First-principles data

crystal & space group & functional & remark & result \\
\hline
beta-MnO$_2$ & P4$_2$/mnm & CHGNet 0.3.0 (machine-learned potential) & not the ground state & unit cell volume (Z = 2) 58.71 Å³; volume per atom 9.786 Å³ \\
WTa5Ag2 & P-4m2 & HISS & - & unit cell volume (8 atoms) 139.1 Å³ \\
CuInSn & P4$_2$/mmc & DFT-r2SCAN & - & unit cell volume (6 atoms) 128.3 Å³ \\
Pt$_2$Al$_3$ & P$\bar{3}$m1 & AM05 & - & cell volume V 79.74 Å³; number of formula units Z 1 \\
K2CdF6 & Fm-3m & PET-MAD-S 1.6 (machine-learned potential) & - & unit cell volume 568.9 Å³; number of formula units Z 4 \\
Cm3NiPd2 & Cmcm & DFT-r2SCAN & - & unit cell volume (24 atoms) 534.7 Å³; volume per atom 22.28 Å³ \\
Pr$_3$Fe$_8$B$_6$ & Fmmm & DFT-PBE & - & cell volume (68 atoms) 819.4 Å³; volume per atom 12.05 Å³ \\
Ce$_2$ZrO$_6$ & P$\bar{3}$m1 & DFT-PBEsol & - & conventional cell volume (9 atoms) 111.1 Å³ \\